At the r2SCAN+rVV10 level, NaCmBr₄ (P1̄) shows a unit cell volume (12 atoms) of 357.0 Å³.
At the PET-OMAD-S (machine-learned potential) level, SrPb4Se5 (Immm) shows a unit cell volume (Z = 2) of 575.8 Å³ and a volume per atom of 28.79 Å³.
At the r2SCANh level, Be₁₆Si₁₆SbAs₁₅P₁₆ (P1) shows a unit-cell volume of 1141 Å³, a number of formula units Z of 1 and a volume per atom of 17.83 Å³.
According to PBEsol, In5P2As2Sb (R3m) has a cell volume (hexagonal axes) of 848.1 Å³ and a number of atoms in the cell of 30.
According to r²SCAN, La2Pd2O5 (P42/m) has a unit-cell volume (18 atoms) of 253.1 Å³ and a volume per atom of 14.06 Å³.
According to vdW-DF-cx, LaAg3Al2 (P6/mmm) has a unit cell volume of 120.6 Å³, a number of atoms in the cell of 6 and a volume per atom of 20.09 Å³.
At the PBEsol level, manganese zinc oxide (MnZnO₃) (R32) shows a cell volume (hexagonal axes, Z = 6) of 286.6 Å³.
According to r²SCAN, intermetallic La₈Sn₅Bi (I4̄) has a unit cell volume (28 atoms) of 955.9 Å³ and a volume per atom of 34.14 Å³.